Calculated properties

When ZrTiO4 (Cmmm) is calculated with PBE, the cell volume is 142.5 Å³ and the number of atoms in the cell is 12.
We ran r2SCAN on CaPb₂SnTe₄ (P4/mmm) and found that its cell volume (8 atoms) is 270.8 Å³ and its volume per atom is 33.86 Å³.
When TlBi₄O₄Cl₇ (Cc) is calculated with HSE06+D3, the cell volume is 1304 Å³ and the number of formula units Z is 4.
When GaAl₃S₆ (R3) is calculated with PBE, the cell volume (hexagonal axes) is 534.2 Å³, the number of formula units Z is 3 and the volume per atom is 17.81 Å³.
When ZrHSe (R3̄m) is calculated with r2SCAN, the cell volume (hexagonal axes) is 314.6 Å³ and the number of formula units Z is 6.
When CsKMoBr6 (F-43m) is calculated with r2SCAN, the cell volume (36 atoms) is 1200 Å³.
When BaTiSb2 (I-42d) is calculated with HSE06+D3, the cell volume is 521.0 Å³, the number of atoms in the cell is 16 and the volume per atom is 32.56 Å³.
We ran SevenNet-0 (machine-learned potential) on Sc₂Pd₂Ga (Immm) and found that its cell volume (10 atoms) is 185.1 Å³ and its volume per atom is 18.51 Å³.
We ran r2SCAN+rVV10 on CdI (C2/m) and found that its cell volume (8 atoms) is 280.3 Å³ and its volume per atom is 35.04 Å³.
We ran PBEsol on VCd₃ (Pm3̄m) (remark: not the ground state; doubtful: the cells may be in different spin or electronic states, so their differences needn't come from the stated change) and found that its cell volume is 74.11 Å³, its number of atoms in the cell is 4 and its volume per atom is 18.53 Å³.
We ran HSEsol on HfW₂O₈ (C2/c) and found that its cell volume is 545.2 Å³ and its number of formula units Z is 4.
When C₁₃H₁₁Br₂NO₃S₂ (P1̄) is calculated with r2SCAN+rVV10, the cell volume is 755.2 Å³, the number of formula units Z is 2 and the volume per atom is 11.80 Å³.
When Hf₃Cr₂C₂N₃ (R3m) is calculated with MACE-MPA-0 (machine-learned potential), the cell volume (hexagonal axes) is 317.0 Å³ and the number of atoms in the cell is 30.
When CdSb2 (Pna21) is calculated with vdW-DF-C09, the cell volume is 420.7 Å³ and the number of atoms in the cell is 12.
When alpha-SnS is calculated with optB86b-vdW, the cell volume (8 atoms) is 195.1 Å³ and the volume per atom is 24.39 Å³.
We ran PBEsol on TiMoGe (P3m1) and found that its cell volume is 48.38 Å³ and its number of formula units Z is 1.
We ran r2SCAN+U on NiHf(BO₃)₂ (Pnn2) and found that its cell volume (20 atoms) is 202.0 Å³.
When Ni₃Te₂Se₄ (C2/m) is calculated with MACE-MPA-0 (machine-learned potential), the cell volume (Z = 2) is 352.3 Å³ and the volume per atom is 19.57 Å³.
We ran HSE06 on Ta2Mn2Ir3Rh (Fmmm) (remark: doubtful: it relaxed to a cell whose proportions differ from the given one's by over 8%) and found that its cell volume is 480.2 Å³, its number of formula units Z is 4 and its volume per atom is 15.01 Å³.
When YGa₃O₆ (C2/c) is calculated with r2SCAN, the cell volume (Z = 4) is 460.8 Å³.
We ran BEEF-vdW on RuWO4 (Cmmm) and found that its cell volume (12 atoms) is 135.2 Å³.
We ran r2SCAN+D4 on Li2Ga2Te3 (C2/m) and found that its cell volume is 740.6 Å³, its number of formula units Z is 4 and its volume per atom is 26.45 Å³.
We ran PET-OMat-S (machine-learned potential) on V₃Cr (P4/mmm) and found that its cell volume (Z = 1) is 51.64 Å³ and its volume per atom is 12.91 Å³.
We ran SevenNet-l3i5 (machine-learned potential) on PdPt3Ag2Ga2 (I4mm) and found that its cell volume is 253.5 Å³ and its number of atoms in the cell is 16.
When Cu₂HgGeS₂Te₂ (C2) is calculated with MACE-MPA-0 (machine-learned potential), the cell volume is 399.4 Å³ and the number of formula units Z is 2.
We ran PBEsol on fluorite CdF2 (Fm-3m) and found that its cell volume (12 atoms) is 156.9 Å³.
We ran EAM (force field) on Al₂Cu (Immm) and found that its cell volume is 91.52 Å³ and its number of atoms in the cell is 6.
When ScInO₃ (R3̄) is calculated with HSE06, the cell volume (hexagonal axes, Z = 6) is 364.5 Å³.
We ran r2SCAN on 2H-AuAlO₂ and found that its cell volume (8 atoms) is 89.02 Å³ and its volume per atom is 11.13 Å³.
We ran MACE-MPA-0 (machine-learned potential) on NiCu (Cmmm) and found that its cell volume is 45.86 Å³ and its number of formula units Z is 2.
We ran MACE-MPA-0 (machine-learned potential) on Pb₂Si₅C₅Sn₂ (R3m) and found that its cell volume (hexagonal axes, 42 atoms) is 737.3 Å³.
When Au3NbTe4 (P-42m) is calculated with MACE-MPA-0 (machine-learned potential), the cell volume (8 atoms) is 247.2 Å³ and the volume per atom is 30.90 Å³.